## DyLuCu$_2$O$_4$ (dysprosium lutetium copper oxide) (space group P2/m, monoclinic)
optB86b-vdW results
unit-cell volume (Z = 1): 119.9 Å³

## hcp Zn (space group P63/mmc)
PBE+D3(BJ) results
unit cell volume: 29.13 Å³
number of atoms in the cell: 2

## LiAg4F5 (space group I4)
r²SCAN results
unit-cell volume (Z = 2): 255.4 Å³
volume per atom: 12.77 Å³

## Rb2CrO4 (space group C2/m)
r²SCAN results
cell volume (Z = 4): 523.9 Å³
volume per atom: 18.71 Å³

## YScSe$_3$ (yttrium scandium selenide) (space group Pnma, orthorhombic)
r2SCAN+rVV10 results
cell volume (20 atoms): 479.2 Å³

## TlMnF3 (space group Pm-3m)
r²SCAN results
volume of the conventional unit cell: 75.70 Å³
number of formula units Z: 1

## Cs3Cu2I (space group P4/mmm)
LDA results
unit-cell volume (6 atoms): 217.7 Å³

## AlGa$_2$BP$_4$ (space group P-42m, tetragonal)
GFN1-xTB (tight binding) results
unit cell volume: 155.8 Å³
number of atoms in the cell: 8

## U5CS3 (space group P63/mcm)
r²SCAN results
unit cell volume: 348.8 Å³
number of atoms in the cell: 18

## Nb$_4$CN$_3$ (space group Imm2, orthorhombic)
MACE-MPA-0 (machine-learned potential) results
unit cell volume (16 atoms): 177.4 Å³

## pyrochlore Y$_2$Hf$_2$O$_7$
r²SCAN results
unit-cell volume: 1143 Å³
number of formula units Z: 8
volume per atom: 12.99 Å³

## IrGeBi$_3$Br$_2$ (space group Cm, monoclinic)
PBE results
volume of the conventional unit cell (28 atoms): 962.4 Å³
volume per atom: 34.37 Å³

## LuTaS$_4$ (lutetium tantalum sulfide) (space group C2/c, monoclinic)
SevenNet-0 (machine-learned potential) results
volume of the conventional unit cell: 510.3 Å³
number of atoms in the cell: 24

## Pb$_4$LaSb$_3$O$_{13}$ (space group R3m, rhombohedral)
r²SCAN results
unit-cell volume (hexagonal axes): 951.3 Å³
number of atoms in the cell: 63

## hexagonal Pd$_2$Ge (space group P-62m, hexagonal)
AM05 results
volume of the unit cell: 131.5 Å³
number of formula units Z: 3

## CoOs2As4P2 (space group P-1)
r²SCAN results
cell volume V: 282.8 Å³
number of atoms in the cell: 18